Calculated properties

TlTbF6 in Amm2 by optB86b-vdW => cell volume V (Z = 2) 194.6 Å³
AuLaCsSb in R3m, rhombohedral by r²SCAN+rVV10 => cell volume V (hexagonal axes, 12 atoms) 486.4 Å³, volume per atom 40.53 Å³
ScMo2AlIn3 in Cm by DFT-r2SCAN => cell volume V (28 atoms) 537.7 Å³
PbSi5Ge6 in P3m1, trigonal by DFT-PBE => cell volume V (Z = 1) 281.6 Å³
NiFe3Mn4 in P-4m2, tetragonal by DFT-HSE06 (remark: doubtful) => cell volume V 113.9 Å³, number of formula units Z 1
AgCuTi4Zr2N2 in I4/mmm, tetragonal by DFT-HSE06 => cell volume V 297.7 Å³, number of formula units Z 2
Sr2Mg2SiGe in P4mm by MACE-MPA-0 (machine-learned potential) => cell volume V 156.7 Å³, number of atoms in the cell 6
PdLi2Si3 in P63/mmc, hexagonal by DFT-r2SCAN => cell volume V (Z = 2) 173.9 Å³
GaRh2Fe3 in Immm, orthorhombic by DFT-r2SCAN => cell volume V (Z = 4) 309.4 Å³, volume per atom 12.89 Å³
Zn2Ag4Y in I4/mmm, tetragonal by DFT-r2SCAN => cell volume V 253.1 Å³, number of atoms in the cell 14, volume per atom 18.08 Å³
YPdAlSi2 in I-4m2 by SevenNet-0 (machine-learned potential) => cell volume V 175.0 Å³, number of formula units Z 2, volume per atom 17.50 Å³
Cd2BaP2 in P-3m1, trigonal by DFT (LDA) => cell volume V 119.9 Å³, number of formula units Z 1
Ir3Cr in P63/mmc, hexagonal by DFT-r2SCAN => cell volume V (16 atoms) 220.0 Å³
Pb4Si3 in R3m by DFT-r2SCAN => cell volume V (hexagonal axes) 1313 Å³, number of atoms in the cell 42
Heusler Zn2AuCu by DFT-r2SCAN => cell volume V 226.4 Å³, number of atoms in the cell 16
ZnY2ScN in P4/mmm by TM => cell volume V (Z = 1) 99.44 Å³
corundum-type V2O3 in R-3c by DFT-r2SCAN => cell volume V (hexagonal axes) 300.1 Å³, number of atoms in the cell 30
Rb2Yb5Si12 in P-4m2 by r²SCAN+rVV10 => cell volume V 399.4 Å³, number of formula units Z 1
calcite lutetium orthoborate by PET-MAD-S 1.6 (machine-learned potential) => cell volume V (hexagonal axes, Z = 6) 338.2 Å³
MgLaCuAs2 in P3m1 by DFT-HSE06 => cell volume V 112.3 Å³, number of formula units Z 1
MgPbSSe in R3m, rhombohedral by DFT-PBE => cell volume V (hexagonal axes) 338.6 Å³, number of formula units Z 3
ordered Ta0.25Nb0.75As0.5Sb0.5 in Cm, monoclinic by PET-OMat-S (machine-learned potential) => cell volume V (16 atoms) 314.4 Å³
MoOs3Al2 in P-3m1 by DFT-r2SCAN => cell volume V 84.42 Å³, number of atoms in the cell 6
Zn3Cd3Se2Te4 in Cm, monoclinic by DFT-r2SCAN => cell volume V 713.0 Å³, number of formula units Z 2, volume per atom 29.71 Å³